{"compound": "Mg2Al2S5", "space_group": "No. 12", "method": "rev-vdW-DF2", "cell volume (Z = 2) [Å³]": 358.5}
{"compound": "ordered Mo0.75W0.25SiGe", "space_group": "No. 71", "method": "PBEsol", "cell volume V [Å³]": 338.3, "number of atoms in the cell": 24, "volume per atom [Å³]": 14.10}
{"compound": "Mn3SnAs", "space_group": "No. 115", "method": "MACE-MPA-0 (machine-learned potential)", "remark": "doubtful: it relaxed to a cell whose proportions differ from the given one's by over 8%", "cell volume [Å³]": 99.15, "number of formula units Z": 1}
{"compound": "SnZrWS6", "space_group": "No. 156", "method": "rev-vdW-DF2", "cell volume V (Z = 1) [Å³]": 188.1}
{"compound": "Nb2NiBi", "space_group": "No. 11", "method": "r2SCAN", "unit cell volume (8 atoms) [Å³]": 146.4}
{"compound": "Au3Ga3Sb2", "space_group": "Pmm2", "method": "PET-OMAD-S (machine-learned potential)", "volume of the unit cell [Å³]": 176.8, "number of formula units Z": 1}
{"compound": "CdGeCl6", "space_group": "No. 148", "method": "HSE06", "unit cell volume (hexagonal axes) [Å³]": 569.6, "number of formula units Z": 3}
{"compound": "double perovskite Cs2NaFeCl6", "space_group": "Fm-3m", "method": "HSEsol", "cell volume [Å³]": 1078, "number of formula units Z": 4}
{"compound": "TaNb4Te3S", "space_group": "Cm", "method": "r2SCAN+rVV10", "volume of the conventional unit cell (Z = 2) [Å³]": 366.7}
{"compound": "CoCu2", "space_group": "No. 12", "method": "PET-OMat-S (machine-learned potential)", "volume of the conventional unit cell (12 atoms) [Å³]": 137.9}
{"compound": "PdAu5Ag4", "space_group": "No. 65", "method": "PBEsol", "cell volume V [Å³]": 330.9, "number of atoms in the cell": 20}
{"compound": "Al", "space_group": "Fm-3m", "method": "WC", "cell volume V [Å³]": 65.45, "number of atoms in the cell": 4}
{"compound": "HfZrTiS4Se2", "space_group": "No. 8", "method": "HSE06+D3", "unit-cell volume [Å³]": 409.6, "number of formula units Z": 2}
{"compound": "Ba2CrNbS6", "space_group": "No. 225", "method": "HSE06", "remark": "not the ground state", "volume of the conventional unit cell [Å³]": 890.4, "number of formula units Z": 4, "volume per atom [Å³]": 22.26}
{"compound": "BaSc2TiO6", "space_group": "No. 44", "method": "rigid-ion Morse (force field)", "unit cell volume [Å³]": 257.3, "number of formula units Z": 2}
{"compound": "ScInGa2Al4O12", "space_group": "No. 1", "method": "MACE-MPA-0 (machine-learned potential)", "unit-cell volume [Å³]": 222.7, "number of atoms in the cell": 20, "volume per atom [Å³]": 11.13}